At the r2SCAN+rVV10 level, Mo₃Sn₂O₈ (R3m) shows a formation energy per atom of -1.91 eV per atom.

According to DFT-r2SCAN, InRh₂Mg (Fm-3m) has a density ρ of 9.20 g/cm^3, an E_coh per atom of 4.35 eV per atom and a N(EF) of 0.32 per eV per atom.

According to r2SCAN+U, Mo₂KTeF₅ (P4/mmm) has a formation energy per atom of -2.19 eV per atom.

According to r2SCAN+rVV10, LuLi₃F₆ (R3) has a low-frequency dielectric constant of 8.3.

Experimentally, ScP (Fm-3m) has a band gap of 1.1 eV (p to d gap). According to DFT-r2SCAN, rock-salt ScP (Fm-3m) has a calculated band gap Eg of 0.00 eV.

At the r2SCAN+rVV10 level, HfK₂I₆ (I4/m) shows a formation energy per atom of -1.34 eV per atom.

According to DFT-r2SCAN, Si₆P₃H₁₁ (P1) has a calculated band gap Eg of 3.72 eV.

According to DFT-r2SCAN, BeSnB₂O₆ (R-3) has a calculated minimum vertical gap between the valence and conduction bands of 4.64 eV.

According to r2SCAN+D4, BrCl (Cmcm) has a magnetic moment of 0.00 Bohr magnetons per atom.

Measurements on BeTe (F-43m) find a smallest direct gap of 4.1 eV (zinc blende, 300 K, optical reflection). At the GW (G0W0@PBE) level, B3 BeTe shows a calculated minimum direct band gap of 4.719 eV.

According to r2SCAN linear response, mean field, FeKS₂ (C2/c) (transition: Néel) has a mean-field Néel temperature T_N from linear-response theory of 1998 K.

At the r2SCAN+rVV10 level, Sc₄CI₅ (C2/m) shows a magnetic moment of 0.00 Bohr magnetons per atom.

According to PBE0, NbScSr₂O₆ (P4/mmm) has a calculated band gap Eg of 2.65 eV.

At the DFT-r2SCAN level, PaRbF₆ (P-31c) shows a formation energy per atom of -3.83 eV per atom.

At the MACE-MPA-0 (machine-learned potential) level, ordered GaP₀.₅As₀.₅ (R-3m) shows an isotropic shear modulus μ (Hill approximation) of 41.20 GPa, a Hill-averaged Young's modulus of 106.0 GPa, an elastic stiffness coefficient c11 of 139.7 GPa, an elastic stiffness coefficient c12 of 52.93 GPa, an elastic stiffness coefficient c13 of 60.79 GPa and an elastic stiffness coefficient c33 of 115.9 GPa.

At the WC level, NaCl-type ScAs (+2.4% biaxial strain in the (001) plane) shows an electronic density of states near the Fermi level (within about 0.2 eV) of 0.138 states/eV per atom, a direction-averaged Drude plasma frequency of 2.921 eV, an ωp (basal plane) of 2.857 eV, a c-axis Drude plasma frequency of 3.046 eV, an orientation-averaged ρλ product of 41.17 10⁻¹⁶ Ω m² and a resistivity–mean free path product in the basal plane of 42.78 10⁻¹⁶ Ω m².